DFT results

formula; symmetry; theory; result; measured
Sc₄TiN₅; I4/mmm, No. 139; DFT-r2SCAN; "plasma energy 3.6 eV; root mean square Fermi speed 0.59 ×10⁶ m/s; coupling weighted logarithmic mean phonon energy 34 meV; coupling weighted root mean square phonon energy 43 meV; lambda times mean square phonon energy 730 meV²; phonon energy below which half of lambda lies 38 meV"; -
Zr₃Rh; Cmcm, No. 63; DFT-r2SCAN; "plasma energy 3.1 eV; root mean square Fermi speed 0.27 ×10⁶ m/s; states of both spins at Fermi level 1.03 per eV per atom; electron phonon coupling lambda 0.86; transport electron phonon coupling 0.76; phonon energy below which half of the transport coupling lies 14 meV"; Zr75Rh25 (amorphous): electron–phonon coupling constant 0.71 (by McMillan's formula, derived from measured Tc and Debye temperature)
Y₄ZrN₅; I4/m, No. 87; DFT-r2SCAN; "plasma energy 4.0 eV; root mean square Fermi speed 0.78 ×10⁶ m/s; states of both spins at Fermi level 0.14 per eV per atom; electron phonon coupling lambda 0.35; transport electron phonon coupling 0.40; phonon energy below which half of the transport coupling lies 43 meV"; -
TaNi₂; I4/mmm, No. 139; PBEsol+SOC; "plasma energy 4.2 eV; root mean square Fermi speed 0.44 ×10⁶ m/s; states of both spins at Fermi level 0.44 per eV per atom; electron phonon coupling lambda 0.31; transport electron phonon coupling 0.29; phonon energy below which half of the transport coupling lies 18 meV"; -
TbRu₂Si₂; I4/mmm, No. 139; DFT-r2SCAN; "plasma energy 4.8 eV; root mean square Fermi speed 0.59 ×10⁶ m/s; coupling weighted logarithmic mean phonon energy 20 meV; coupling weighted root mean square phonon energy 27 meV; lambda times mean square phonon energy 210 meV²; phonon energy below which half of lambda lies 18 meV"; -
Pd₅SnP; P4/mmm, No. 123; DFT-r2SCAN; "plasma energy (a) 4.5 eV; plasma energy (c) 4.9 eV"; -
cubic Laves phase SrPd₂; -; DFT-r2SCAN; "plasma energy 2.9 eV; root mean square Fermi speed 0.47 ×10⁶ m/s; coupling weighted logarithmic mean phonon energy 11 meV; coupling weighted root mean square phonon energy 13 meV; lambda times mean square phonon energy 23 meV²; phonon energy below which half of lambda lies 13 meV"; -
CaPdIn; Pnma, No. 62; DFT-r2SCAN; "plasma energy 4.4 eV; root mean square Fermi speed 0.61 ×10⁶ m/s; coupling weighted logarithmic mean phonon energy 11 meV; coupling weighted root mean square phonon energy 13 meV; lambda times mean square phonon energy 52 meV²; phonon energy below which half of lambda lies 10 meV"; -